Simulation summary

Formula & Space group & System & Theory & Share of the heat-carrying phonons' scattering that is by four-phonon collisions at 300 K by the Boltzmann equation in r2SCAN+U [%] & Free path beyond which half of the heat is carried at 300 K by the Boltzmann equation in r2SCAN+U [nm] \\
\hline
Mg3VO4 & Pm-3m & temperature: 300 & r2SCAN+U & 7.9 & 87.8 \\